HfZrCN (Cm) | DFT (PBE) | unit cell volume: 99.41 Å³ | number of atoms in the cell: 8
InPuCl5 (C2/c) | r2SCAN+rVV10 | volume of the unit cell: 825.4 Å³ | number of atoms in the cell: 28
chalcopyrite silver aluminum ditelluride | r2SCAN+rVV10 | volume of the unit cell: 484.6 Å³ | number of atoms in the cell: 16 | volume per atom: 30.29 Å³
mercury indium gallium telluride HgInGaTe<sub>4</sub> (C2) | optB88-vdW | unit cell volume: 486.0 Å³ | number of formula units Z: 2
Rh-Co-Pt-Al compound RhCo<sub>2</sub>Pt<sub>2</sub>Al<sub>5</sub> (P4/mmm) | optB88-vdW | unit-cell volume: 132.5 Å³ | number of atoms in the cell: 10 | volume per atom: 13.25 Å³
tin germanide SnGe<sub>3</sub> (P6<sub>3</sub>mc) | GFN1-xTB (tight binding) | conventional cell volume (8 atoms): 209.3 Å³
Ru-In-Sn compound Ru<sub>6</sub>In<sub>5</sub>Sn (Cmmm) | DFT (PBEsol) | unit cell volume: 388.4 Å³ | number of atoms in the cell: 24 | volume per atom: 16.18 Å³
Mg2PbGeSb4 (I-4) | BLYP | conventional cell volume (16 atoms): 599.9 Å³
In<sub>4</sub>PN<sub>3</sub> (Cm) | DFT (PBEsol) | volume of the unit cell (16 atoms): 282.6 Å³
barium copper phosphide Ba<sub>2</sub>CuP (P6<sub>3</sub>/mmc) | r2SCAN+rVV10 | unit cell volume: 262.9 Å³ | number of atoms in the cell: 8
Co3Te8 (R-3) | r2SCAN meta-GGA | unit cell volume (hexagonal axes, 33 atoms): 775.5 Å³
cubic niobium(III) nitride | PBE+rVV10L | volume of the unit cell: 87.72 Å³ | number of atoms in the cell: 8
Ga2SeS4 (I4/m) | PET-MAD-S 1.6 (machine-learned potential) | unit cell volume: 312.1 Å³ | number of formula units Z: 2 | volume per atom: 22.29 Å³
tantalum niobium phosphide TaNbP<sub>2</sub> (Imm2) | MACE-MPA-0+D3(BJ) (machine-learned potential) | cell volume V: 120.3 Å³ | number of formula units Z: 2
indium gallium nitride InGaN<sub>2</sub> (Pmc2<sub>1</sub>) | PBE+D3 | volume of the unit cell (8 atoms): 110.2 Å³
Tl2LaSb4O12Cl (R-3) | r2SCAN+rVV10 | volume of the unit cell (hexagonal axes, Z = 3): 981.6 Å³ | volume per atom: 16.36 Å³
strontium gold silicide SrAuSi<sub>3</sub> (I4mm) | r2SCANh | volume of the unit cell: 193.2 Å³ | number of atoms in the cell: 10 | volume per atom: 19.32 Å³
InAlPAs (Pmn21) | DFT-LDA | cell volume (8 atoms): 187.5 Å³ | volume per atom: 23.44 Å³
SnI<sub>3</sub>Br (Pmn2<sub>1</sub>) | rev-vdW-DF2 | conventional cell volume: 435.4 Å³ | number of atoms in the cell: 10
calcium ruthenium silicide Ca<sub>2</sub>RuSi<sub>2</sub> (C2/m) | PET-MAD-S 1.6 (machine-learned potential) | unit cell volume (Z = 4): 417.1 Å³ | volume per atom: 20.86 Å³
orthorhombic barium silicide | DFT (PBEsol) | unit-cell volume: 665.7 Å³ | number of formula units Z: 8
CaCu5-type LaCu<sub>5</sub> (P6/mmm) | r2SCAN meta-GGA | conventional cell volume (Z = 1): 93.30 Å³ | volume per atom: 15.55 Å³
tantalum tungsten nitride Ta<sub>2</sub>WN<sub>3</sub> (P-6) | MACE-MPA-0 (machine-learned potential) | volume of the unit cell: 64.90 Å³ | number of atoms in the cell: 6
Ca3Co2O5 (Pmn21) | r2SCAN+U | unit-cell volume: 522.0 Å³ | number of formula units Z: 4